trigonal Hf3TiBi2As2 (hafnium titanium bismuth arsenide) (No. 164) (P-3m1 chemical order, 50% hetero-pairs) was studied in hybrid DFT (HSE06), where its calculated band gap equals 0.00 eV.